{"compound": "tetragonal molybdenum palladium nickel germanide MoPdNi2Ge2", "space_group": "P4mm", "method": "GGA-PBEsol", "unit cell volume [Å³]": 80.33, "number of formula units Z": 1}
{"compound": "FeSb2", "space_group": "Pnnm", "method": "CHGNet 0.3.0 (machine-learned potential)", "cell volume V [Å³]": 121.5, "number of atoms in the cell": 6}